## Eu2HIF2 (space group P-3m1, #164)
r2SCAN+rVV10 results
cell volume: 116.9 Å³
number of formula units Z: 1
volume per atom: 19.49 Å³

## NbZrSe (space group P4/nmm, #129)
r2SCAN meta-GGA results
cell volume: 124.6 Å³
number of formula units Z: 2

## Ga7Sb5As2 (space group R3m, #160)
r2SCAN+D3(BJ)-ATM+SOC results
cell volume (hexagonal axes, Z = 3): 1124 Å³

## Mg2HgSeSTe (space group Cm, #8)
DFT (PBEsol) results
cell volume: 997.2 Å³
number of atoms in the cell: 36
volume per atom: 27.70 Å³

## MnLiNa2Br6 (space group P1, #1)
r2SCAN+U+rVV10 results
cell volume (10 atoms): 262.3 Å³

## CuW (space group Cmme, #67)
DFT-LDA results
cell volume (Z = 4): 107.4 Å³
volume per atom: 13.42 Å³

## Cs2TeSeS (space group P21)
r2SCAN+rVV10 results
cell volume: 370.7 Å³
number of formula units Z: 2

## CuAuAgIn (space group F-43m)
r2SCAN meta-GGA results
cell volume (16 atoms): 271.2 Å³

## VNi (space group I41/amd)
r2SCAN meta-GGA results
cell volume (8 atoms): 95.68 Å³
volume per atom: 11.96 Å³

## Zn6S5Se (space group P3m1)
PET-MAD-S 1.6 (machine-learned potential) results
cell volume (Z = 1): 241.4 Å³

## BiLuC3N6 (space group R3, #146)
r2SCAN meta-GGA results
cell volume (hexagonal axes): 536.7 Å³
number of atoms in the cell: 33

## Ru2ScNaO6 (space group I-42m, #121)
r2SCAN meta-GGA results
cell volume: 220.8 Å³
number of atoms in the cell: 20